Within HSE06, Sr2YO3 (P-3m1) (P3m1 order with 33% unlike pairs) (remark: doubtful: it includes the strain energy of another functional's geometry) is found to have a relative energy vs. the P-3m1 ordering with 33% heteroatomic pairs of 0.001 meV/atom.